At the HSEsol+SOC level, ScSbGa2O6 [No. 27] shows a unit cell volume (20 atoms) of 246.9 Å³ and a volume per atom of 12.34 Å³.
At the PET-OMat-S (machine-learned potential) level, Al5Ni2 [No. 12] shows a unit-cell volume of 195.9 Å³ and a number of atoms in the cell of 14.